First-principles data

At the HSE level, Ag5In (space group P-6m2, No. 187) shows a volume of the unit cell of 112.6 Å³, a number of atoms in the cell of 6 and a volume per atom of 18.76 Å³. At the r²SCAN level, K2Mg2Si2O7 (space group P-31m, No. 162) shows a cell volume of 147.3 Å³ and a number of atoms in the cell of 13. According to GGA-PBE, Li4Br3Cl (space group Pm-3m) has a volume of the conventional unit cell of 160.2 Å³ and a number of atoms in the cell of 8. At the LDA level, NiAg7 (space group Cmmm, No. 65) shows a cell volume V (Z = 2) of 248.2 Å³ and a volume per atom of 15.51 Å³. At the HSE level, 2H-LiNbS2 shows a volume of the conventional unit cell of 124.4 Å³ and a number of formula units Z of 2. According to Tersoff (force field), Ge5Si3 (space group Pmm2) has a volume of the unit cell of 172.8 Å³ and a number of formula units Z of 1. At the r²SCAN level, ThPd5 (space group P-62m, No. 189) shows a volume of the conventional unit cell of 104.5 Å³ and a number of formula units Z of 1. According to r²SCAN+rVV10, AgSnSeS (space group P4mm, No. 99) has a volume of the unit cell of 91.48 Å³ and a number of atoms in the cell of 4. At the HSE level, Ta3Ru4Zn (space group R-3m, No. 166) shows a unit cell volume (hexagonal axes, Z = 3) of 359.4 Å³ and a volume per atom of 14.97 Å³. According to SevenNet-0+D3(BJ) (machine-learned potential), CdMnS2 (space group R3m, No. 160) (remark: not the ground state) has a conventional cell volume (hexagonal axes) of 277.0 Å³ and a number of formula units Z of 3. According to PET-OMAD-S (machine-learned potential), Nb4Ga2BC (space group P-31m, No. 162) has a cell volume of 348.4 Å³, a number of formula units Z of 3 and a volume per atom of 14.52 Å³. At the PET-MAD-S 1.6 (machine-learned potential) level, GaAlAsSb (space group R3m, No. 160) shows a unit cell volume (hexagonal axes) of 310.1 Å³ and a number of formula units Z of 3. According to r²SCAN, ScHf2Sb (space group I-4) has a cell volume (Z = 8) of 725.8 Å³. According to PET-OMAD-S+D3(BJ) (machine-learned potential), ordered Bi2S0.5Se0.5Te2 (space group Pm, No. 6) has a unit-cell volume of 293.0 Å³ and a number of atoms in the cell of 10. According to rev-vdW-DF2, Ni3Zn3Ge (space group R-3m) has a volume of the conventional unit cell (hexagonal axes) of 279.4 Å³ and a number of formula units Z of 3. At the MACE-MPA-0 (machine-learned potential) level, Co2AlSi2 (space group P-3m1, No. 164) shows a conventional cell volume of 62.07 Å³, a number of atoms in the cell of 5 and a volume per atom of 12.41 Å³. According to PET-OMAD-S (machine-learned potential), anti-PbCl2-type Rb2S has a unit cell volume of 408.7 Å³, a number of formula units Z of 4 and a volume per atom of 34.06 Å³. According to GGA-PBEsol, MnFeCu4Ga6 (space group I4/mmm, No. 139) has a volume of the conventional unit cell (24 atoms) of 304.2 Å³. At the r²SCAN level, ThAl2Si2 (space group P-3m1, No. 164) shows a unit cell volume of 104.9 Å³, a number of atoms in the cell of 5 and a volume per atom of 20.99 Å³. According to PBEsol+D3(BJ), ordered In0.5Al0.5Sb0.5As0.5 (space group R3m, No. 160) has a unit-cell volume (hexagonal axes) of 667.5 Å³ and a number of atoms in the cell of 24. According to GGA-PBE, BaAu2Se2 (space group I4/mmm, No. 139) has a unit cell volume of 248.7 Å³ and a number of atoms in the cell of 10. At the r²SCAN level, LaLuTi2O6 (space group I-42m, No. 121) shows a cell volume (Z = 2) of 233.2 Å³. At the LDA level, rock-salt ZrN shows a unit-cell volume (Z = 4) of 93.20 Å³ and a volume per atom of 11.65 Å³. At the r²SCAN level, Nb2CAs MAX phase (space group P63/mmc) shows a volume of the conventional unit cell of 115.0 Å³ and a number of formula units Z of 2.